First-principles data

crystal, method, result
"AlB2-type YSi2(10-11) deposited on Ba2SnO4(001), fit 2", r2SCAN+rVV10, shortest distance across 1.73 Å; interface dipole 2.90 eV
TaAs(103) deposited on Ag2SO4(111), r2SCAN+rVV10, shortest distance across 2.13 Å; interface dipole -0.14 eV
LaSb(100) deposited on PdS(001), r2SCAN+rVV10, shortest distance across 2.55 Å; interface dipole -1.28 eV
TiAl(101) deposited on MgTi2O5(001), r2SCAN+rVV10, shortest distance across 1.91 Å; interface dipole 0.275 eV
Ni3P(110) deposited on Cu2ZnGeS4(110), r2SCAN+rVV10, shortest distance across 2.16 Å; interface dipole 0.0117 eV
Nb2C(201) deposited on BaGeF6(11-20), r2SCAN+rVV10, shortest distance across 2.30 Å; interface dipole 0.750 eV
BaNbO3(110) deposited on CuInS2(110), r2SCAN+rVV10, shortest distance across 2.19 Å; interface dipole -2.80 eV
MoN(10-10) deposited on tetragonal ZrO2(001), r2SCAN+rVV10, shortest distance across 1.99 Å
AlInN2(100) [wurtzite (11-20)] deposited on Si3Ge(110) [diamond structure (100)], r2SCAN+rVV10, shortest distance across 1.74 Å; interface dipole -0.861 eV
PaN(110) deposited on LaLuO3(001), r2SCAN+rVV10, shortest distance across 2.15 Å; interface dipole 1.01 eV
P63/mmc Re(0001) on Fd-3m Lu2Ti2O7(110), r2SCAN+rVV10, shortest distance across 1.96 Å; interface dipole 1.70 eV
Co2Si(100) deposited on KHgF3(100), r2SCAN+rVV10, shortest distance across 1.81 Å; interface dipole -0.72 eV
AlGaAs2(001) [zincblende (100)] deposited on cubic C(100), r2SCAN+rVV10, shortest distance across 1.95 Å
Pd(100) deposited on SnSe(010) (Cmcm), r2SCAN+rVV10, shortest distance across 2.50 Å; interface dipole 1.26 eV
TiN(100) deposited on Bi2GeTe4(0001), r2SCAN+rVV10, shortest distance across 3.07 Å; interface dipole -1.30 eV
NdZn(110) deposited on InSe(0001) (P-6m2), r2SCAN+rVV10, shortest distance across 2.44 Å; interface dipole -1.97 eV
Ti2O3(11-20) deposited on KLuS2(10-11), r2SCAN+rVV10, shortest distance across 2.08 Å; interface dipole 1.25 eV
"P-4m2 AlGaAs2(001) [zincblende (100)] on F-43m AlAs(100), fit 2", r2SCAN+rVV10, shortest distance across 2.45 Å; interface dipole -0.02 eV
HfTe3(001) deposited on Zn2SnO4(001) [spinel (100)], r2SCAN+rVV10, shortest distance across 2.80 Å; interface dipole -0.566 eV
CoSi(111) deposited on MgAl2Se4(0001), r2SCAN+rVV10, shortest distance across 2.33 Å; interface dipole 0.975 eV
P3121 GeO2(10-10) on Cmce LaOS(110), r2SCAN+rVV10, shortest distance across 2.22 Å
TbAs(100) deposited on CaMg2Bi2(0001), r2SCAN+rVV10, shortest distance across 2.63 Å; interface dipole 0.138 eV
MnIr(112) deposited on UN2(110), r2SCAN+rVV10, shortest distance across 1.94 Å; interface dipole 0.85 eV
ZrRh3(111) deposited on Ta2O5(100), r2SCAN+rVV10, shortest distance across 2.08 Å; interface dipole -0.67 eV
Ag(111) deposited on BaSiN2(010), r2SCAN+rVV10, shortest distance across 3.33 Å; interface dipole 2.71 eV
Nb5Se4(100) deposited on AlN(11-20), r2SCAN+rVV10, shortest distance across 2.08 Å; interface dipole 0.0333 eV
Pnma HfSi(001) on Cmce BaB2Se6(001), r2SCAN+rVV10, shortest distance across 2.29 Å; interface dipole -0.76 eV
Cd(0001) deposited on Bi4Ge3O12(100), r2SCAN+rVV10, shortest distance across 2.17 Å; interface dipole -1.25 eV
Cu3VSe4(100) deposited on Cu2ZnSnS4(001), r2SCAN+rVV10, shortest distance across 2.26 Å
P63/mmc Cr2AlC(0001) on Aea2 Si2CN4(100), r2SCAN+rVV10, shortest distance across 1.99 Å; interface dipole -0.08 eV
VN(100) deposited on Bi2OS2(001), r2SCAN+rVV10, shortest distance across 2.62 Å
HfN(100) deposited on WSe2(0001), r2SCAN+rVV10, shortest distance across 2.95 Å; interface dipole -1.85 eV